Computed values

When TlSrPS4 [Pnma] is calculated with r2SCAN+rVV10, the largest Brillouin scattering figure of merit n⁷p²/ρv is 2402.8 10⁻⁹ m² s/kg, the pressure derivative of the average refractive index (dn/dP) is 48.13 10⁻³ per GPa, the stress-optical constant C_max is 48.32 per TPa and the highest AO figure of merit for longitudinal acoustic waves is 135.4 10⁻¹⁵ s³/kg.